First-principles data

Compound & Space group & Method & Absolute RPA energy difference relative to the ZrBeSi-type structure [meV per atom] \\
\hline
half-Heusler ScNiBi & F-43m & derived from the RPA on a second structure type (on r2SCAN's orbitals) & 271 \\